Calculated properties

Calculations on BaCuCo2F8 [P-1] with r2SCAN+U yield a conventional cell volume of 174.5 Å³ and a number of atoms in the cell of 12.
With DFT-r2SCAN, we obtain for rhombohedral CaHgO2 [R-3m] a conventional cell volume (hexagonal axes, Z = 3) of 209.5 Å³ and a volume per atom of 17.46 Å³.
Calculations on cubic CaZnAl [F-43m] with HSE12 yield a conventional cell volume (Z = 4) of 293.2 Å³.
Calculations on monoclinic C2Cl4F2 [C2/m] with r2SCAN+D4 yield a conventional cell volume (Z = 2) of 314.1 Å³.
With DFT-PBEsol, we obtain for monoclinic Si3Ge5 [Pm] a conventional cell volume (8 atoms) of 174.5 Å³ and a volume per atom of 21.81 Å³.
With DFT-r2SCAN, we obtain for cubic Ti3AuO [Pm-3m] a conventional cell volume of 69.70 Å³ and a number of formula units Z of 1.
With DFT-PBEsol, we obtain for cubic Cr3Be3C [Fd-3m] a conventional cell volume of 1006 Å³ and a number of formula units Z of 16.
With DFT-HSE06, we obtain for orthorhombic AlHTe [Pmn21] a conventional cell volume of 298.6 Å³, a number of formula units Z of 4 and a volume per atom of 24.88 Å³.
Calculations on 2H-aluminium phosphide with SCAN yield a conventional cell volume of 81.90 Å³, a number of atoms in the cell of 4 and a volume per atom of 20.47 Å³.
Calculations on tetragonal MgCdS2 [I-42d] with DFT-r2SCAN yield a conventional cell volume of 383.4 Å³ and a number of formula units Z of 4.
With DFT-r2SCAN, we obtain for MnFe9CoPt [P4mm] a conventional cell volume (12 atoms) of 146.7 Å³.
With DFT-r2SCAN, we obtain for orthorhombic K2Ca2CuO2(CO3)2 [Ccce] a conventional cell volume of 744.6 Å³ and a number of atoms in the cell of 60.
With DFT-PBEsol, we obtain for rhombohedral Hg4STe3 [R3m] a conventional cell volume (hexagonal axes, 24 atoms) of 770.7 Å³ and a volume per atom of 32.11 Å³.
Calculations on hexagonal NbAgAu [P63/mmc] with rVV10 yield a conventional cell volume of 107.8 Å³, a number of atoms in the cell of 6 and a volume per atom of 17.97 Å³.
With DFT-PBEsol, we obtain for orthorhombic Ta4Re2MoIr [Pmmm] a conventional cell volume (8 atoms) of 128.1 Å³.
With PET-OMat-S+D3(BJ) (machine-learned potential), we obtain for ZnCd3Hg6S4Te6 [Pm] a conventional cell volume of 606.4 Å³, a number of formula units Z of 1 and a volume per atom of 30.32 Å³.
With SevenNet-l3i5 (machine-learned potential), we obtain for orthorhombic K4F3Br [Pmmm] a conventional cell volume (8 atoms) of 199.1 Å³.
With DFT-r2SCAN, we obtain for matlockite-type BaFI a conventional cell volume (6 atoms) of 175.5 Å³.
Calculations on orthorhombic TaRh2 [Immm] with DFT-r2SCAN yield a conventional cell volume (6 atoms) of 90.82 Å³.
Calculations on tetragonal MgNb4Ir5 [P4/mmm] with DFT-r2SCAN yield a conventional cell volume (Z = 1) of 157.0 Å³ and a volume per atom of 15.70 Å³.
Calculations on BaSrSnSeS3 [Ama2] with r2SCAN+rVV10 yield a conventional cell volume (Z = 4) of 828.5 Å³.
Calculations on orthorhombic Pb3UO6 [Pnma] with DFT-r2SCAN yield a conventional cell volume of 1410 Å³, a number of formula units Z of 8 and a volume per atom of 17.62 Å³.
With DFT-r2SCAN, we obtain for cubic Laves phase ThMg2 a conventional cell volume (24 atoms) of 624.2 Å³.
Calculations on AgZn4Ga5 [C2/m] with DFT-r2SCAN yield a conventional cell volume of 341.0 Å³ and a number of atoms in the cell of 20.